According to SOGGA11, Al2Cu4HfY (space group P-6m2) has a volume of the conventional unit cell (Z = 1) of 138.4 Å³.

At the r²SCAN level, HgCuPS4 (space group I-4) shows a unit-cell volume (Z = 2) of 308.0 Å³.

According to LDA, Mg3HgS3Se (space group Cm) has a cell volume V (16 atoms) of 381.3 Å³.

According to SevenNet-l3i5 (machine-learned potential), GaAlAg2As2I2 (space group C2) has a volume of the conventional unit cell of 472.2 Å³ and a number of atoms in the cell of 16.